First-principles data

Compound; Space group; System; Method; Remark; Result; lab value
AlGa2BP4; Amm2; -3% uniaxial strain along [010]; DFT-PBEsol; doubtful; "average high-frequency dielectric constant 10.52; directionally averaged long-wavelength refractive index 3.243"; -
Ba2LiO6Br; Fm-3m; -; DFT-PBEsol; doubtful; "average high-frequency dielectric constant 4.536; directionally averaged long-wavelength refractive index 2.130"; -
rutile titanium dioxide; P42/mnm; -; DFT-PBEsol; -; "average high-frequency dielectric constant 7.882; directionally averaged long-wavelength refractive index 2.808; optical anisotropy Δn (n_e − n_o) 0.253"; electronic permittivity 7.33 (rutile, low temperature), refractive index 2.71 (rutile, at 500 nm), size of the birefringence 0.287 (rutile, at 589 nm)
HgSb2F8; C2/m; -; DFT-PBEsol; -; "average high-frequency dielectric constant 3.175; directionally averaged long-wavelength refractive index 1.782"; -
MgCdSSe; R3m; +0.75% biaxial strain in the (0001) plane; DFT-PBEsol; doubtful; "average high-frequency dielectric constant 5.655; directionally averaged long-wavelength refractive index 2.378"; -
CaYAgTe3; Cmcm; -; DFT-r2SCAN; doubtful; "average high-frequency dielectric constant 8.449; directionally averaged long-wavelength refractive index 2.907"; -
SnAlNaTe2Se2; C2; -; DFT-PBEsol; -; "average high-frequency dielectric constant 6.970; directionally averaged long-wavelength refractive index 2.640"; -
CaSrO2; P4/mmm; -; DFT-r2SCAN; -; "average high-frequency dielectric constant 3.530; directionally averaged long-wavelength refractive index 1.879; optical anisotropy Δn (n_e − n_o) 0.001"; -